Simulation summary

r²SCAN run on CaFe2O4-type CaGa2O4, at 600 K finished: κL,a = 3.5 W/m-K, LTC along the b-axis = 5.3 W/m-K, lattice thermal conductivity along the c axis = 3.4 W/m-K
r²SCAN+U run on monoclinic Ba3Zr2VO9 [C2/m], at 300 K finished: κL,a = 5.3 W/m-K, LTC along the b-axis = 4.7 W/m-K, lattice thermal conductivity along the c axis = 5.0 W/m-K